DFT results

crystal, symmetry, experiment, functional, result
SnPt3S4Se2Te2, "Cm, monoclinic", -, rVV10, bulk modulus 47 GPa
Ta on Ge(001), -, "Ta on Ge: Schottky barrier for electrons 0.552 eV (n-type, sputtered, no nitrogen)", r²SCAN with HSE06 band edges, electron barrier 0.537 eV; hole barrier 0.116 eV